When an O atom occupying a P lattice site in monoclinic SrCa4P8 in C2/m, #12 (site 8j at 0.22 0.35 0.73, in the growth that favours it most) is calculated with r²SCAN with HSE06 band edges, the midgap formation energy is 1.37 eV.
We ran DFT-HSE06 on a Sn atom occupying an In lattice site in tetragonal ordered CuIn0.5Ga0.5S2 in I-4, #82 and found that its E(+/0) - E_VBM is 1.32 eV, its donor ionization energy (+/0) is 0.35 eV, its acceptor ionization energy (0/−) is 1.55 eV and its E_CBM - E(0/−) is 0.13 eV.
When orthorhombic ordered Ba0.75Ca0.25Se in Cmmm, #65 (at 600 K) is calculated with r²SCAN+rVV10, the median mean free path of heat carriers is 17 nm, the median vg (heat carriers) is 1.9 km s⁻¹ and the median lifetime of heat-carrying phonons is 8.8 ps.
We ran DFT-HSE06 on monoclinic C16H10ClN3O2Zn in P2_1/m, #11 and found that its computed Eg (direct) is 3.51 eV and its bandgap calculated with spin–orbit coupling (SOC) is 3.37 eV.
We ran r²SCAN+rVV10 on TlCrSnS4 in Pm and found that its electron effective mass is 0.62 m0.
We ran DFT-HSE06 on cubic Ba2BiSbO6 in Fm-3m, #225 and found that its computed energy gap is 2.72 eV.
We ran DFT-r2SCAN on ScMg4Zr2 in I4/mmm and found that its Sc 3d orbital occupancy per atom is 2.2, its mean energy of the filled scandium 3d states measured from the Fermi level is -0.92 eV, its Zr 4d orbital occupancy per atom is 3.2 and its mean energy of the filled zirconium 4d states measured from the Fermi level is -1.47 eV.
When tetragonal Rh2AuGa in P4/mmm, #123 is calculated with DFT-r2SCAN, the imaginary part of the interband dielectric function at 3 eV is 11 and the imaginary part of the interband dielectric function at 5 eV is 5.8.
We ran r²SCAN+rVV10 with HSE06 band edges on Fm-3m Ar(110) on Cmc21 BaZnF4(010) and found that its valence-band offset (Ar minus BaZnF4) is -1.87 eV and its conduction-band offset (Ar minus BaZnF4) is 1.37 eV.
We ran r²SCAN+SOC on free holes in γ-palladium(II) chloride (remark: The undoped crystal's own electrons and holes change the coefficient by 10 μV/K or more up to 10¹⁸ per cm³ at 600 K and up to 10¹⁹ at 900 K, and the second set's often at heavier doping and lower temperature too. Those values, of which some even have their sign reversed, hang on the gap, and on giving electrons and holes the same relaxation time. r2SCAN usually makes a gap too narrow. HSE06 gives these bands a gap of 2.08 eV) and found that its 600 K Seebeck coefficient when doped to 1e+18 carriers per cubic centimeter is 664 μV/K, its 600 K Seebeck coefficient when doped to 1e+19 carriers per cubic centimeter is 494 μV/K, its 600 K Seebeck coefficient when doped to 1e+20 carriers per cubic centimeter is 304 μV/K and its 600 K Seebeck coefficient when doped to 1e+21 carriers per cubic centimeter is 154 μV/K.
When triclinic GaSbSSe3 in P1, #1 is calculated with DFT-HSE06, the aggregate shear-wave velocity VS is 1.520 km s⁻¹ and the Debye temperature (elastic) is 160.9 K.
We ran r²SCAN+U on Sr3Mn2TiO9 in P-3m1 and found that its average on-site harmonic force constant for strontium is 117 N/m, its average on-site harmonic force constant for manganese is 401 N/m, its average on-site harmonic force constant for titanium is 311 N/m and its average on-site harmonic force constant for oxygen is 185 N/m.
We ran DFT-r2SCAN on orthorhombic Pd2PtCu in Cmmm, #65 and found that its unscreened free-electron (Drude) plasma energy is 6.81 eV, its smallest principal Drude plasma energy ħω_p is 6.31 eV, its −Re(ε)/Im(ε) at a wavelength of 633 nm is 0.93, its solar absorptivity of the opaque material is 23 %, its VLT (10 nm film) is 24 % and its width of the photon-energy range with hyperbolic dispersion is 0.00 eV.
When In vacancy in Bi3In4S10 in P-1 (site 2i at 0.13 0.88 0.06) is calculated with DFT-HSE06 (remark: further charges may be stable), the E(3+/+) - E_VBM is 0.44 eV, the E_CBM - E(3+/+) is 1.13 eV, the E(+/−) - E_VBM is 0.55 eV and the E_CBM - E(+/−) is 1.03 eV.
We ran r²SCAN with HSE06's shift on amorphous Zn0.63Ga0.22Si0.15O1.26 (remark: a learned potential made the glass) and found that its n (λ = 633 nm) is 1.866.
When In5SnSb3Te in C2221 is calculated with the study of doping limits (r²SCAN+rVV10, against HSE06's band edges), the EF − EV at the p-type doping limit is 0.27 eV, the EC − EF at the n-type doping limit is -0.15 eV and the min(n-type doping limit below CBM, p-type doping limit above VBM) is -0.15 eV.
When free holes in tetragonal ThAl4C4 in I4/m, #87 is calculated with r²SCAN+SOC (remark: The undoped crystal's own electrons and holes change the coefficient by 10 μV/K or more up to 10¹⁹ per cm³ at 300 K, up to 10²⁰ at 600 K and up to 10²⁰ at 900 K, and the second set's often at heavier doping and lower temperature too. Those values, of which some even have their sign reversed, hang on the gap, and on giving electrons and holes the same relaxation time. r2SCAN usually makes a gap too narrow. HSE06 gives these bands a gap of 0.35 eV), the maximum S²σ/τ at 300 K is 11 ×10¹⁰ W/(m K² s), the maximum S²σ/τ at 600 K is 34 ×10¹⁰ W/(m K² s) and the maximum S²σ/τ at 900 K is 56 ×10¹⁰ W/(m K² s).
We ran DFT-r2SCAN on orthorhombic Ca8Zn2Al in Immm, #71 and found that its Drude plasma energy ħΩ_p is 2.87 eV, its RMS Fermi velocity is 3.83 ×10⁵ m/s, its electrical resistivity times electron MFP is 24.4 ×10⁻¹⁶ Ω m², its smallest intraband plasma frequency is 1.72 eV, its maximum Drude plasma frequency is 3.54 eV and its resistivity scaling figure of merit ρλ for the best axis is 16.4 ×10⁻¹⁶ Ω m².
When holes in beta-SbO2 in C2/c is calculated with HSE06+SOC, the 900 K Seebeck coefficient when doped to 1e+18 carriers per cubic centimeter is 761 μV/K, the 900 K Seebeck coefficient when doped to 1e+19 carriers per cubic centimeter is 563 μV/K, the 900 K Seebeck coefficient when doped to 1e+20 carriers per cubic centimeter is 365 μV/K and the 900 K Seebeck coefficient when doped to 1e+21 carriers per cubic centimeter is 175 μV/K.
When Hf4PtZn3 in Pmm2 is calculated with DFT-r2SCAN, the imaginary part of the interband dielectric function at 0.5 eV is 85, the imaginary part of the interband dielectric function at 0.75 eV is 60, the imaginary part of the interband dielectric function at 1 eV is 41, the imaginary part of the interband dielectric function at 1.25 eV is 28, the imaginary part of the interband dielectric function at 1.5 eV is 22 and the imaginary part of the interband dielectric function at 2 eV is 12.
We ran DFT-r2SCAN on SrO2 in C2/c (at 300 K) and found that its lattice thermal conductivity κL in the a direction is 3.8 W m⁻¹ K⁻¹, its κL along b is 3.6 W m⁻¹ K⁻¹ and its κph ∥ c is 3.5 W m⁻¹ K⁻¹.
When TlCu2SnBr8 in P-1 is calculated with r²SCAN+rVV10 shifted to the HSE06 gap, the computed energy difference ΔE (absorption onset minus band gap) is 0.01 eV, the photon energy hν at the 10 per micron onset of direct absorption is 1.01 eV, the direct contribution to the absorption coefficient at 589 nm is 3.7 per μm and the ideal solar cell efficiency for a 0.5 μm thick absorber with direct absorption only is 29.3 %.
When PdF4 in Fdd2 (+0.8% biaxial strain in the (001) plane) is calculated with PBEsol+DMFT, the largest paramagnetic-state d-shell local moment at long times is 0.000 μ_B and the maximum short-time (τ = 0) d-shell moment is 1.038 μ_B.
We ran DFT-r2SCAN on cubic ZrCoIrIn in F-43m, #216 and found that its reflectivity at 450 nm is 48 %, its reflectivity at 550 nm is 47 %, its reflectivity at 633 nm is 42 % and its reflectivity at 650 nm is 41 %.
We ran DFT-HSE06 on YbMnF6 in P-1 and found that its largest sphere-integrated Mn moment magnitude is 3.31 μ_B and its largest sphere-integrated Yb moment magnitude is 0.98 μ_B.
We ran r²SCAN+rVV10 on Sr3Au4As2 in C2/m and found that its reflectivity at 450 nm is 47 %, its reflectivity at 550 nm is 47 %, its reflectivity at 633 nm is 43 % and its reflectivity at 650 nm is 42 %.
We ran DFT-r2SCAN on rhombohedral V2ZnC in R3m, #160 (remark: metallic, and in good metals electrons carry most of the heat) and found that its bulk/shear modulus ratio is 1.73, its longitudinal wave velocity is 6.97 km s⁻¹, its vt is 3.98 km s⁻¹, its vm is 4.43 km s⁻¹, its T_Debye is 579 K and its theoretical minimum κL is 1.6 W m⁻¹ K⁻¹.
When rhombohedral MgNiO3 in R-3, #148 is calculated with DFT-HSE06, the computed Eg (direct) is 3.20 eV.
We ran DFT-HSE06 on tetragonal BaAl2Te4 in I422, #97 and found that its enthalpy of formation is -1.07 eV atom⁻¹.
We ran r²SCAN+rVV10 on the (111) surface of La3MgO in Pm-3m (ending in half a plane of O over La3Mg) and found that its specific surface energy is 1.10 J m⁻².
We ran WC on Au12In3Sn in P4/mmm and found that its mean density of states in a window of roughly ±0.4 eV centred on EF is 0.350 states/eV per atom.
We ran DFT-r2SCAN on rhombohedral Ba2CuZn6Al in R-3m, #166 and found that its g(EF) is 0.49 per eV per atom.